Simulation summary

Formula, Space group, Functional, Electronic density of states N(EF) with SO coupling [per eV per atom]
YIrIn2, "Cmcm, no. 63", r²SCAN, 0.54